* ScCoRhSn (F-43m): r²SCAN interband ε2 (0.5 eV) 31, interband ε2 (0.75 eV) 9.0, interband ε2 (1 eV) 12, interband ε2 (1.25 eV) 19, interband ε2 (1.5 eV) 24, interband ε2 (2 eV) 14
* Ga6Al (P4/mmm): r²SCAN interband ε2 (0.5 eV) 151, interband ε2 (0.75 eV) 103, interband ε2 (1 eV) 89, interband ε2 (1.25 eV) 82, interband ε2 (1.5 eV) 75, interband ε2 (2 eV) 28
* Sr4InS5 (I4): r2SCAN+rVV10 interband ε2 (0.5 eV) 0.00, interband ε2 (0.75 eV) 0.00, interband ε2 (1 eV) 0.00, interband ε2 (1.25 eV) 0.00, interband ε2 (1.5 eV) 0.00, interband ε2 (2 eV) 0.54
* Mg3PdZn2 (Cmmm): r²SCAN interband ε2 (3 eV) 5.5, interband ε2 (5 eV) 3.1
* BaPd3Sn (Imma): r²SCAN interband ε2 (0.5 eV) 36, interband ε2 (0.75 eV) 28, interband ε2 (1 eV) 19, interband ε2 (1.25 eV) 17, interband ε2 (1.5 eV) 20, interband ε2 (2 eV) 15
* Ba2Pt6BAs (R-3m): r²SCAN interband ε2 (3 eV) 10, interband ε2 (5 eV) 5.6
* MgNiIr4Ga2 (P4/mmm): r²SCAN interband ε2 (3 eV) 16, interband ε2 (5 eV) 7.0
* Ta3RhBe8 (P3m1): r²SCAN interband ε2 (0.5 eV) 70, interband ε2 (0.75 eV) 42, interband ε2 (1 eV) 35, interband ε2 (1.25 eV) 29, interband ε2 (1.5 eV) 40, interband ε2 (2 eV) 23
* La3Ni2Al7 (R-3m): r²SCAN interband ε2 (0.5 eV) 62, interband ε2 (0.75 eV) 44, interband ε2 (1 eV) 32, interband ε2 (1.25 eV) 28, interband ε2 (1.5 eV) 26, interband ε2 (2 eV) 27
* TaRhGa (P-6m2): r²SCAN interband ε2 (0.5 eV) 17, interband ε2 (0.75 eV) 4.3, interband ε2 (1 eV) 6.8, interband ε2 (1.25 eV) 11, interband ε2 (1.5 eV) 18, interband ε2 (2 eV) 19
* LaRuPd2Al4 (R-3m): r²SCAN interband ε2 (3 eV) 9.7, interband ε2 (5 eV) 8.2
* V2MoFe (P4/mmm): r²SCAN interband ε2 (3 eV) 22, interband ε2 (5 eV) 12